Calculated properties

Compound  Space group  System  Theory  Cutoff frequency for 50% of the phonon heat transport in 100 nm grains [cm^-1]  Cutoff frequency for 90% of the phonon heat transport in 100 nm grains [cm^-1]
AlSiP  R3m  at 300 K  r²SCAN  153  273
CaMnO2  Pmmn, no. 59  calculated at 300 K  r2SCAN+U  114  346
NaSnP  P63mc, no. 186  calculated at 600 K  r2SCAN+rVV10  63  89
La2SiO5  P21/c  at 300 K  r²SCAN  54  359
ZnNi4O5  Immm, no. 71  calculated at 600 K  r2SCAN+U  114  279
Nb2PtSe2S4  C2/m, no. 12  calculated at 600 K  r2SCAN+rVV10  79  199
CoGa(BO3)2  R-3, no. 148  calculated at 600 K  r2SCAN+U  143  351
BeSnN2  I-42d  at 300 K  r²SCAN  107  364
Ag2FeSnSe4  Pmn21, no. 31  calculated at 300 K  r2SCAN+rVV10  34  83
MgSnSb2  I-42d  at 600 K  r2SCAN+rVV10  34  77
AgCuInGaTe4  I-4, no. 82  calculated at 300 K  r2SCAN+rVV10  34  82
Rb2CuTaS4  Fddd, no. 70  calculated at 300 K  r2SCAN+rVV10  38  102